First-principles data

We ran PET-OMAD-S (machine-learned potential) on rhombohedral Au2GaSb [R-3m] (remark: doubtful: it relaxed to a cell whose proportions differ from the given one's by over 8%) and found that its unit-cell volume (hexagonal axes, Z = 3) is 240.2 Å³. We ran WC on A15 triniobium aluminide [Pm-3n] and found that its unit-cell volume (Z = 2) is 137.5 Å³. When trigonal Ti6As [P-31m] is calculated with r²SCAN, the unit-cell volume (Z = 1) is 129.7 Å³. When cubic ordered AlSb0.25As0.75 [Pm-3m] is calculated with HSE, the unit-cell volume (8 atoms) is 155.9 Å³. When tetragonal TaW4Ir5 [P4/mmm] is calculated with r2SCAN+rVV10, the unit-cell volume is 149.4 Å³ and the number of formula units Z is 1. When orthorhombic Al5PAs2Sb2 [Imm2] is calculated with SevenNet-l3i5 (machine-learned potential), the unit-cell volume (20 atoms) is 512.2 Å³. We ran MS2 on rhombohedral gallium phosphide [R-3m] and found that its unit-cell volume (hexagonal axes, 12 atoms) is 248.6 Å³. We ran PBE+U on orthorhombic LiCoPbO4 [Imma] and found that its unit-cell volume (28 atoms) is 337.4 Å³. We ran r²SCAN on monoclinic CaLaLuHfO6 [Pc] and found that its unit-cell volume (Z = 2) is 274.0 Å³. When tetragonal Pd5AgP [P4/mmm] is calculated with r²SCAN, the unit-cell volume is 106.9 Å³ and the number of formula units Z is 1. We ran HSE on hexagonal sodium disulfide [P-6m2] and found that its unit-cell volume is 91.35 Å³ and its number of atoms in the cell is 4. We ran r²SCAN on MgPtSi [Pnma] and found that its unit-cell volume is 191.6 Å³ and its number of atoms in the cell is 12.